DFT results

1. (111)-oriented CrB-type vanadium monoboride surface [Cmcm]: r2SCAN+rVV10 work function 4.73 eV
2. BiPdTe [P213]: DFT (PBE) density 9.52 g/cm³, energy above competing phases -25 meV/atom, cohesive energy 3.22 eV/atom, states at Fermi level 0.49 per eV per atom [experimental value: density = 10 g/cm³ (michenerite, X-ray density, approximate)]
3. Zn3Al2S6 [R3], In_Zn center, 1 in 9: DFT (PBE) (remark: doubtful: it includes the strain energy of another functional's geometry) substitution energy 1.65 eV
4. BaYb3Si5 [Cmcm], (010) surface: r2SCAN+rVV10 work function 2.67 eV
5. CaAl4 [I4/mmm]: a learned potential, on slabs that it relaxed and DFT didn't mean surface energy of the equilibrium shape, from slabs that a learned potential relaxed and DFT didn't 0.88 J/m², share of the equilibrium shape on its main form of face, from slabs that a learned potential relaxed and DFT didn't 54 %, flatness of the equilibrium shape, from slabs that a learned potential relaxed and DFT didn't 1, elongation of the equilibrium shape, from slabs that a learned potential relaxed and DFT didn't 1.09, sphericity of the equilibrium shape, from slabs that a learned potential relaxed and DFT didn't 0.94
6. KMg2Cd2As3 [P-4m2]: r2SCAN meta-GGA formation energy -0.57 eV per atom
7. WAl2 [I4/mmm]: r2SCAN meta-GGA volume 15.2 Å³ per atom
8. ordered Ga0.2Al0.8SbO4 [I41md]: r2SCAN meta-GGA hole mass in the heaviest direction 1.99 mₑ, holes' distance to the next band at their edge 0.32 eV, electrons' least distance to the next band, among the states near their edge 1.02 eV, holes' least distance to the next band, among the states near their edge 0.00 eV, distance from the electrons' edge to the other spin's 0.00 eV, distance from the holes' edge to the other spin's 0.00 eV
9. Lu2Al2GeSi [Imm2], (100) surface, 5.9 Å film: RPBE+D3 (remark: doubtful: it includes the strain energy of another functional's geometry) surface energy 1.34 J/m²
10. BaAlSi5O2N7 [P1]: r2SCAN meta-GGA density 3.71 g/cm³, energy above competing phases 29 meV/atom, cohesive energy 6.01 eV/atom
11. KLiHgS2 [I-4m2]: HSE06 hybrid DFT net magnetic moment 0.00 μB per atom
12. GdRh3Si2 [P6/mmm]: r2SCAN meta-GGA largest atomic moment 7.08 μB, magnetisation 0.86 T, size of the spin polarisation at Fermi level 2 %, lead of parallel spins over the best other order 5 meV per magnetic atom
13. beryllium carbide [Fm-3m], +1.5% biaxial strain in the (001) plane: GW (G0W0@PBE) computed smallest direct gap 4.965 eV
14. Li6TaNb2O6 [P-31m]: SevenNet-0 (machine-learned potential) bulk modulus 172 GPa
15. Li3Cu2P2 [R-3m]: DFT (PBEsol) resistivity at 300 K 29.1 μΩ cm
16. Li4MgTe3 [P-43m]: r2SCAN+rVV10 density 3.18 g/cm³, energy above competing phases 331 meV/atom, cohesive energy 2.79 eV/atom